Calculated properties

V4FeNi (P4/mmm) / DFT (PBEsol) / softest optical mode frequency at q = 0 (negative if unstable): 121.7 cm⁻¹
Al4NP2Sb (P-4m2) / hybrid DFT (HSE06) / softest optical mode frequency at q = 0 (negative if unstable): 69.94 cm⁻¹
Y₃As₂Bi (P3̄m1) / hybrid DFT (HSE06) / softest optical mode frequency at q = 0 (negative if unstable): 82.97 cm⁻¹
shcherbinaite (V₂O₅), -1.5% isotropic strain within the (100) plane / DFT (PBEsol) / softest optical mode frequency at q = 0 (negative if unstable): 58.91 cm⁻¹ / average electronic part of the relative permittivity: 5.593 / long-wavelength index of refraction (isotropic average): 2.365; vs experimental value: unstrained V2O5 (Pmmn): electronic permittivity = 4, refractive index = 2.42
Mo₃NbTi (R3m) / hybrid DFT (HSE06) / softest optical mode frequency at q = 0 (negative if unstable): 190.1 cm⁻¹
InAsO₄ (I4̄) / MACE-MPA-0 (machine-learned potential) / softest optical mode frequency at q = 0 (negative if unstable): 105.2 cm⁻¹
ordered MgS₀.₅Se₀.₅ (R3̄m) / DFT (PBEsol) / softest optical mode frequency at q = 0 (negative if unstable): 135.6 cm⁻¹
Ag₃Au (I4/mmm), -1% isotropic strain within the (001) plane / hybrid DFT (HSE06) / softest optical mode frequency at q = 0 (negative if unstable): 87.35 cm⁻¹